DFT results

HSE06 gives PaMn2BiO8 in I-4m2 a theoretical smallest direct gap of 2.03 eV and a theoretical band-gap energy (incl. SOC) of 1.92 eV. HSE06 gives Bi2SrF8 in C2/m a theoretical smallest direct gap of 5.95 eV, a theoretical band-gap energy (incl. SOC) of 5.12 eV and a theoretical SOC-corrected minimum direct gap of 5.13 eV.